Computed values

CaYZnIn [P4mm] was studied in r2SCAN, where its magnetization equals 0.024 T and its spin polarization at the Fermi level equals 3 %.
Within r2SCAN+U, CaVF6 [C2/m] is found to have a magnetization of 0.091 T.
ZnCr(BO3)2 [R-3] was studied in r2SCAN+U, where its magnetization equals 0.26 T.
Within r2SCAN, RbLiCu2(SO4)2(OH)·H2O [Cm] is found to have a magnetization of 0.052 T.
Within r2SCAN, Sr8AgGa2 [Cm] is found to have a magnetization of 0.022 T and a spin polarization at the Fermi level of 35 %.
Within r2SCAN, Fe3Co [Cmcm] is found to have a magnetization of 2.48 T and a spin polarization at the Fermi level of -16 %. Experiment gives Fe3Co (phase not stated) a saturation magnetisation of 2.504 T (298 K).
C14H22Cl4N2NiO10 [P-1] was studied in r2SCAN+rVV10, where its magnetization equals 0.044 T.